Simulation summary

According to r²SCAN, the Ca4ZrN4 (2-21) surface (space group P-1) (outermost layer Ca4ZrN4, subsurface Ca4ZrN4, from the bulk band edges) has a surface ionization energy of 2.76 eV. According to r2SCAN with HSE06 band edges, the point defect Si_{Cu} in Cu2SiSe3 (space group Cc) (site 4a at 0.01 0.25 0.5, in the growth that favours it most) (remark: further charges may be stable) has a formation energy with Fermi level in mid gap of 2.79 eV. According to AFQMC on cohesion (against r2SCAN+rVV10), Sr3AsP2 (space group P-62m) has a correction by AFQMC to the cohesive energy of -0.24 eV per atom. At the r²SCAN level, Co2Ni2Pt (space group C2/m) shows a states at the Fermi level per eV per atom of its element (Co 3d) of 1.04, a states at the Fermi level per eV per atom of its element (Ni 3d) of 0.90 and a states at the Fermi level per eV per atom of its element (Pt 5d) of 0.41. According to r²SCAN, the 193Ir Mössbauer spectrum of BaRhIrGa2 (space group P4/nmm) has an isomer shift against Ir metal (Ir) of 1.04 mm/s. According to r²SCAN, VMn4Co14 (space group P-1) has a density of 8.30 g/cm³, an energy above competing phases of 10 meV/atom, a cohesive energy of 4.51 eV/atom and a states at Fermi level of 0.72 per eV per atom. At the r²SCAN level, Au8Ga (space group I4/mmm) shows a mean Bader charge (Au) of -0.09 e and a mean Bader charge (Ga) of 0.76 e. According to r²SCAN, Nb4V2Ga3N3 (space group C2/c) has an electrons per atom (filled shells, Ga 4p) of 2.2, a band centre from the Fermi level (filled shells, Ga 4p) of -3.40 eV, an electrons per atom (filled shells, N 2p) of 4.0 and a band centre from the Fermi level (filled shells, N 2p) of -6.50 eV. According to r2SCAN and r2SCAN+rVV10, MgCd4Te5 (space group R3m) has a highest polar longitudinal frequency of 277 cm-1. According to r2SCAN+rVV10 with HSE06 band edges, a trigonal MgBr2(0001)/wurtzite-stannite Cu2MgSiSe4(010) junction has a valence offset (film less substrate) of -2.36 eV and a conduction offset (film less substrate) of 0.985 eV. According to r²SCAN, the CaNi2Al8 (100) surface (space group Pbam) (outermost layer Al, subsurface CaNiAl3) has a tensile surface stress averaged over directions of 2.0 N/m. At the r2SCAN shifted to the HSE06 gap level, BaSrCd2O2S2 (space group P3m1) shows an onset of direct absorption at 1 per μm of 3.06 eV, a theoretical onset above band gap of 0.02 eV, an onset of direct absorption at 10 per μm of 3.86 eV, a direct absorption at 589 nm of 0.00 per μm and an efficiency of an ideal solar cell 0.5 μm thick by direct absorption of 3.9 %. At the HSE06 level, Cd5HgS5Te (space group P3m1) (at 8 GPa) shows a theoretical smallest direct gap of 0.502 eV. According to a dielectric-dependent hybrid + spin-orbit coupling, the interface of Sr0.5Ba0.5TiO3 with SrTiO3 on SrTiO3(001) (remark: this method failed a lab check: barrier for electrons) has an electron barrier from the first layer into the second of 0.109 eV. According to r²SCAN, full-Heusler Ru2TiGe (at 600 K) has a frequency below which heat is carried in 100 nm grains (50%) of 147 cm-1 and a frequency below which heat is carried in 100 nm grains (90%) of 226 cm-1. At the HSE06 level, Zn3BeS4 (space group I-42m) shows a theoretical band gap of 3.92 eV.